DFT-LDA predicts that monoclinic Li2Ba2ZrSeS4 (C2/m, no. 12) (remark: doubtful: it includes the strain energy of another functional's geometry) has a formation energy referenced to the C2/m phases of Li2Ba2ZrS5 and Li2Ba2ZrSe5 of 6.225 meV per atom.